DFT results

Formula  Symmetry  Method  Result
triclinic C14H9Fe2O7PS2  P-1  r²SCAN+rVV10  average Fe Bader charge 0.79 e; average H Bader charge 0.09 e; average C Bader charge 0.25 e; average P Bader charge 3.22 e; average O Bader charge -1.23 e; average S Bader charge -0.26 e
Ba3LuSb3  C2/c  r²SCAN+rVV10  average Ba Bader charge 1.26 e; average Lu Bader charge 1.61 e; average Sb Bader charge -1.80 e
triclinic Ag2CdZn3Ga2S8  P1  r²SCAN  average Ag Bader charge 0.43 e; average Cd Bader charge 0.95 e; average Zn Bader charge 0.98 e; average Ga Bader charge 1.34 e; average S Bader charge -0.93 e
monoclinic Sr2Os3B5 (strontium osmium boride)  C2  r²SCAN  average Sr Bader charge 1.37 e; average Os Bader charge -0.42 e; average B Bader charge -0.29 e
hexagonal CsMo3Te3 (cesium molybdenum telluride)  P63/m  r²SCAN+rVV10  average Cs Bader charge 0.77 e; average Mo Bader charge 0.48 e; average Te Bader charge -0.74 e
tetragonal Sr2MnTiO6 (strontium manganese titanium oxide)  P4/mmm  r²SCAN+U  average Sr Bader charge 1.63 e; average Mn Bader charge 2.02 e; average Ti Bader charge 2.38 e; average O Bader charge -1.27 e
KLuW2O8  C2/c  r²SCAN  average K Bader charge 0.88 e; average Lu Bader charge 2.30 e; average W Bader charge 3.09 e; average O Bader charge -1.17 e
PbSbF7  P-1  r²SCAN+rVV10  average Pb Bader charge 1.67 e; average Sb Bader charge 3.41 e; average F Bader charge -0.73 e
C6H8CaN2O8S2  P-1  r²SCAN+rVV10  average Ca Bader charge 1.68 e; average C Bader charge 0.87 e; average O Bader charge -1.27 e; average N Bader charge -1.26 e; average H Bader charge 0.63 e; average S Bader charge 0.38 e
Mg2Fe3Sb  R-3m  r²SCAN  average Mg Bader charge 1.56 e; average Fe Bader charge -0.63 e; average Sb Bader charge -1.25 e
Rb2K2HgSb2  R-3m  r²SCAN+rVV10  average Rb Bader charge 0.74 e; average K Bader charge 0.76 e; average Hg Bader charge -0.52 e; average Sb Bader charge -1.23 e
tetragonal SrRhBN  P4/nmm  r²SCAN  average Sr Bader charge 1.49 e; average Rh Bader charge -0.37 e; average B Bader charge 0.95 e; average N Bader charge -2.07 e
orthorhombic intermetallic Sc2Hf2Zr  Cmcm  r²SCAN  average Sc Bader charge 0.75 e; average Hf Bader charge -0.55 e; average Zr Bader charge -0.33 e
tetragonal BiHfGe2O8  I-4m2  r²SCAN  average Bi Bader charge 2.36 e; average Hf Bader charge 2.81 e; average Ge Bader charge 2.46 e; average O Bader charge -1.26 e
tetragonal intermetallic Sr5Ca4Mg  P4/mmm  r²SCAN  average Sr Bader charge 0.90 e; average Ca Bader charge -0.73 e; average Mg Bader charge -1.55 e
monoclinic AgCrHfS4 (silver chromium hafnium sulfide)  P2  r²SCAN  average Ag Bader charge 0.53 e; average Cr Bader charge 1.40 e; average Hf Bader charge 2.24 e; average S Bader charge -1.04 e
orthorhombic intermetallic Sr2Ag2Al  Fdd2  r²SCAN  average Sr Bader charge 1.30 e; average Ag Bader charge -1.31 e; average Al Bader charge 0.01 e
Ba5WN5  C2/m  r²SCAN+rVV10  average Ba Bader charge 1.28 e; average W Bader charge 2.24 e; average N Bader charge -1.67 e
orthorhombic RbCuUSe3 (rubidium copper uranium selenide)  Cmcm  r²SCAN+rVV10  average Rb Bader charge 0.81 e; average Cu Bader charge 0.33 e; average U Bader charge 1.95 e; average Se Bader charge -1.03 e
orthorhombic intermetallic Ca3Au3Zn2  Cmcm  r²SCAN  average Ca Bader charge 1.41 e; average Au Bader charge -1.39 e; average Zn Bader charge -0.03 e
monoclinic Bi6CoO8(SO4)2  C2  r²SCAN+U  average Bi Bader charge 1.98 e; average Co Bader charge 1.44 e; average S Bader charge 4.05 e; average O Bader charge -1.34 e
tetragonal intermetallic Zr5TiZn4  P4/mmm  r²SCAN  average Zr Bader charge 0.86 e; average Ti Bader charge 0.17 e; average Zn Bader charge -1.12 e
triclinic KGaAs2O7  P-1  r²SCAN  average K Bader charge 0.89 e; average Ga Bader charge 2.11 e; average As Bader charge 2.83 e; average O Bader charge -1.24 e
monoclinic Y2Ru2Si2B  C2/m  r²SCAN  average Y Bader charge 1.74 e; average Ru Bader charge -1.22 e; average Si Bader charge -0.25 e; average B Bader charge -0.55 e
monoclinic Ca2Ir3O8 (calcium iridium oxide)  C2/m  r²SCAN  average Ca Bader charge 1.64 e; average Ir Bader charge 1.72 e; average O Bader charge -1.05 e
orthorhombic Pd2Ge (palladium germanide)  Pnma  r²SCAN  average Pd Bader charge -0.22 e; average Ge Bader charge 0.45 e
quaternary Heusler MnFeCoSi  -  r²SCAN  average Mn Bader charge 0.22 e; average Fe Bader charge 0.22 e; average Co Bader charge -0.26 e; average Si Bader charge -0.18 e
BaCrCl4  C2/m  r²SCAN+U+rVV10  average Ba Bader charge 1.63 e; average Cr Bader charge 1.36 e; average Cl Bader charge -0.75 e
BaCo(CO3)2  P-1  r²SCAN+U  average Ba Bader charge 1.70 e; average Co Bader charge 1.52 e; average C Bader charge 2.36 e; average O Bader charge -1.32 e
triclinic C26H22MnN12  P-1  r²SCAN+rVV10  average Mn Bader charge 1.53 e; average C Bader charge 0.24 e; average N Bader charge -0.81 e; average H Bader charge 0.09 e
orthorhombic tantalum oxytrifluoride (TaOF3)  Cmcm  r²SCAN+rVV10  average Ta Bader charge 3.21 e; average O Bader charge -1.13 e; average F Bader charge -0.69 e
cubic Ho3Au3Sb4 (holmium gold antimonide)  I-43d  r²SCAN  average Ho Bader charge 1.72 e; average Au Bader charge -1.19 e; average Sb Bader charge -0.40 e